Simulation summary

* NiWP2 (P6_3/mmc, No. 194): HSE12s average volume per atom 13.2 A^3/atom
* Tl4SiC4 (P6_3mc, No. 186): SevenNet-l3i5 (machine-learned potential) average volume per atom 17.4 A^3/atom